Computed values

* SnRuMg (space group Pmmm): hybrid DFT (HSE06) DOS within ~0.2 eV of EF 0.351 states/eV per atom, average band velocity magnitude at EF 8.358 10⁵ m/s, G_VRH 56.91 GPa, isotropic Young's modulus in the Voigt–Reuss–Hill (VRH) scheme 144.4 GPa, ν_VRH 0.269, isotropic aggregate VP 5.182 km/s
* VMn3Ir4 (space group Pmmm): DFT (r2SCAN) density of states at the Fermi energy 0.52 per eV per atom
* AgBSe2 (space group C2/m): PET-MAD-S 1.6 (machine-learned potential) lowest zone-center optical phonon frequency (negative if imaginary) 60.72 cm^-1
* InCa₂LiGe₂(101) surface (space group Pnma), terminated by Li over LiGe, from the bulk band edges: DFT (r2SCAN) surface electron affinity 2.62 eV
* In₂AgNiPd (space group P3m1): MACE-MPA-0 (machine-learned potential) lowest zone-center optical phonon frequency (negative if imaginary) 75.97 cm^-1
* AgRbCsSb (space group P2₁/m): DFT (r2SCAN) V/N 40.2 Å³/atom
* La2Pt3GaGe4 (space group P-4m2): DFT (r2SCAN) interband imaginary permittivity ε″ at 0.5 eV 59, interband imaginary permittivity ε″ at 0.75 eV 30, interband imaginary permittivity ε″ at 1 eV 21, interband imaginary permittivity ε″ at 1.25 eV 21, interband imaginary permittivity ε″ at 1.5 eV 19, interband imaginary permittivity ε″ at 2 eV 18
* Ti3VRu2 (space group P4/mmm): DFT (r2SCAN) incompressibility 177 GPa
* HgP2 (space group P63/mmc): r2SCAN+rVV10 average on-site IFC (Hg) 18 N/m, average on-site IFC (P) 193 N/m
* InZn₂SiAs₄ (space group I4̄2m): DFT (r2SCAN) V/N 23.2 Å³/atom
* TcAgH₂F₈ (space group P1̄): r2SCAN+rVV10 density-of-states mass of conduction electrons 16 mₑ, conduction-band effective DOS at 300 K 1.6e+21 cm^-3, spacing of the two lowest conduction bands in the spin channel of the CBM 3.50 eV, ΔE from CBM to opposite-spin CBM 0.86 eV, hole effective mass 4.2 mₑ, density of states effective mass of holes 3.6 mₑ
* Mo₅Nb₂Ti₅ (space group C2/m): DFT (r2SCAN) V/N 16.3 Å³/atom